orthorhombic Ba<sub>2</sub>Cu<sub>3</sub>O<sub>5</sub> (Cmmm, #65) by r2SCAN+U with the gap of HSE06, with independent particles -> Im(ñ) of the film at 193 nm 0.58, n (film, λ = 193 nm) 1.78
orthorhombic TaFeB<sub>3</sub> (Cmcm, #63) by r2SCAN, with independent particles -> Im(ñ) of the film at 193 nm 2.03, n (film, λ = 193 nm) 2.19, film thickness required to reach an optical density of 3 at 193 nm 51 nm
monoclinic Na<sub>3</sub>Mn<sub>4</sub>Te<sub>6</sub> (C2/m, #12) by r2SCAN, with independent particles -> Im(ñ) of the film at 193 nm 1.79, n (film, λ = 193 nm) 1.98, film thickness required to reach an optical density of 3 at 193 nm 59 nm
Mo2GeSi (P-6m2) by r2SCAN, with independent particles -> Im(ñ) of the film at 193 nm 2.51, n (film, λ = 193 nm) 2.84, film thickness required to reach an optical density of 3 at 193 nm 40 nm
rhombohedral Y<sub>2</sub>Mn<sub>2</sub>Ni<sub>15</sub> (R-3m, #166) by r2SCAN, with independent particles -> Im(ñ) of the film at 193 nm 1.90, n (film, λ = 193 nm) 0.95